Q: What does PBEsol give for B1 GaN?
A: The cell volume (Z = 4) is 75.24 Å³.

Q: What does r2SCAN give for HfAuZn2 (Cmcm)?
A: The cell volume (Z = 4) is 269.3 Å³.

Task: estimate the LDA result for HfNbN2 (P-3m1).
Answer: conventional cell volume (8 atoms) 85.47 Å³

Task: estimate the PBE result for Li₄Cd₂SnGeS₈ (#6).
Answer: unit cell volume 366.1 Å³, number of formula units Z 1 and volume per atom 22.88 Å³

Q: What does r2SCAN give for BaNb₂F₁₁ (#72)?
A: The cell volume (56 atoms) is 944.7 Å³.

Q: What does PET-OMat-S+D3(BJ) (machine-learned potential) give for zircon-type DyVO₄?
A: The volume of the unit cell (Z = 4) is 324.0 Å³.

Task: estimate the MACE-MPA-0 (machine-learned potential) result for L12 Pd₃Au.
Answer: unit cell volume (4 atoms) 64.25 Å³

Task: estimate the PBEsol result for cubic Na₂S.
Answer: conventional cell volume (12 atoms) 275.5 Å³ and volume per atom 22.95 Å³

Task: estimate the PBE+D3(BJ) result for BiSbS₃ (#160).
Answer: volume of the unit cell (hexagonal axes, Z = 3) 368.6 Å³

Task: estimate the LDA result for MnFe₃ (#187).
Answer: cell volume V 38.61 Å³, number of atoms in the cell 4 and volume per atom 9.653 Å³

Task: estimate the PBE result for Hf₃MoN₂ (#38).
Answer: unit cell volume (Z = 2) 175.3 Å³

Q: What does r2SCAN+rVV10 give for BeGa₂Te₄ (#82)?
A: The unit-cell volume (14 atoms) is 396.5 Å³.

Q: What does HSE06 give for SrLa2AlO (P4/mmm)?
A: The unit cell volume is 129.9 Å³ and the number of atoms in the cell is 5.

Task: estimate the r2SCAN result for Cs₂Sb₂O₅ (#1).
Answer: unit cell volume (Z = 1) 205.1 Å³

Task: estimate the r2SCAN+rVV10 result for TlRh₂SbO₆ (#148).
Answer: unit cell volume (hexagonal axes) 479.4 Å³ and number of atoms in the cell 30

Q: What does r2SCAN give for LiPdH₂ (#141)?
A: The unit cell volume is 131.0 Å³ and the number of formula units Z is 4.

Q: What does PBE give for Ga₃PSb₂ (#119)?
A: The unit-cell volume is 320.9 Å³, the number of atoms in the cell is 12 and the volume per atom is 26.74 Å³.

Q: What does r2SCAN+rVV10 give for Ba₄N₂Te (#10)?
A: The unit cell volume is 232.5 Å³ and the number of atoms in the cell is 7.

Task: estimate the rev-vdW-DF2 result for Ga₈Te₅Se₂S (#6).
Answer: volume of the unit cell (16 atoms) 453.7 Å³ and volume per atom 28.36 Å³

Q: What does PBEsol give for Mg₂RhAu (#123)?
A: The volume of the unit cell is 63.06 Å³ and the number of formula units Z is 1.

Task: estimate the PET-OMat-S (machine-learned potential) result for LaAlO₃ (#140).
Answer: unit cell volume (Z = 4) 222.5 Å³

Q: What does PBEsol give for Y4As2Se3 (P-6m2)?
A: The unit cell volume (Z = 1) is 239.5 Å³.

Q: What does optB88-vdW give for SrMgAu2Ga2 (P-3m1)?
A: The unit cell volume is 130.0 Å³ and the number of atoms in the cell is 6.

Q: What does SevenNet-l3i5+D3(BJ) (machine-learned potential) give for Ag₂Hg₆BiSbO₁₂ (#148)?
A: The unit cell volume (hexagonal axes, 66 atoms) is 1051 Å³.